Task: estimate the DFT (r2SCAN) result for WO3 (P4/nmm).
Answer: volume of the conventional unit cell (Z = 2) 112.1 Å³

Task: estimate the r2SCAN+rVV10 result for AuCrSe2 (R3m).
Answer: conventional cell volume (hexagonal axes, 12 atoms) 247.3 Å³

Q: What does DFT (r2SCAN) give for MgBe2H6 (P2_1/c)?
A: The volume of the unit cell is 176.9 Å³ and the number of atoms in the cell is 18.

Q: What does PBE+U give for Cs2AgVS4 (Fddd)?
A: The conventional cell volume (Z = 8) is 2103 Å³.